Simulation summary

When L12 Pt3In is calculated with CHGNet 0.3.0 (machine-learned potential), the cell volume (4 atoms) is 66.46 Å³.
When orthorhombic Sr2Ag4TeS3 (Amm2) is calculated with PET-MAD-S 1.6+D3(BJ) (machine-learned potential), the unit cell volume is 453.9 Å³, the number of formula units Z is 2 and the volume per atom is 22.70 Å³.
We ran vdW-DF2 on monoclinic BiSb3Se4Te2 (Cm) and found that its unit-cell volume (20 atoms) is 679.9 Å³.
When Pb2ZnSnS4 (Pmm2) is calculated with DFT (r2SCAN), the volume of the conventional unit cell (Z = 1) is 193.8 Å³.
When Sr2IO6 (P4/mnc) is calculated with DFT (r2SCAN), the volume of the unit cell (18 atoms) is 267.1 Å³.
When hexagonal LaIr (P63/mmc) is calculated with PET-OMAD-S (machine-learned potential), the cell volume V is 99.88 Å³ and the number of formula units Z is 2.
When monoclinic In2Te3 (Cc) is calculated with r²SCAN+rVV10, the unit cell volume (20 atoms) is 718.8 Å³ and the volume per atom is 35.94 Å³.
When hexagonal LiCaSb (P63mc) is calculated with DFT (PBEsol), the conventional cell volume (Z = 2) is 142.3 Å³.
When orthorhombic TaPd2Cu (Pmmn) is calculated with DFT (r2SCAN), the cell volume V is 116.4 Å³ and the number of formula units Z is 2.
We ran PET-OMAD-S (machine-learned potential) on In2AlAs3 (P-3m1) and found that its unit cell volume (6 atoms) is 126.3 Å³ and its volume per atom is 21.05 Å³.
We ran MACE-MPA-0 (machine-learned potential) on w-BN and found that its unit-cell volume is 23.41 Å³, its number of formula units Z is 2 and its volume per atom is 5.852 Å³.
We ran SevenNet-0 (machine-learned potential) on orthorhombic YNiCu (Pmma) (remark: doubtful: it relaxed to a cell whose proportions differ from the given one's by over 8%) and found that its unit-cell volume is 104.6 Å³ and its number of atoms in the cell is 6.
When orthorhombic TiWMoCo (Imm2) is calculated with DFT (r2SCAN), the unit cell volume (Z = 2) is 118.1 Å³ and the volume per atom is 14.76 Å³.
When In4P3Sb (Amm2) is calculated with SCAN, the volume of the conventional unit cell is 443.0 Å³ and the number of formula units Z is 2.
We ran hybrid DFT (HSE06) on hexagonal UPtGa (P-62m) and found that its volume of the conventional unit cell (Z = 3) is 177.9 Å³.
We ran r²SCAN+rVV10 on cubic Cs2TlIrI6 (Fm-3m) and found that its cell volume V (Z = 4) is 1650 Å³.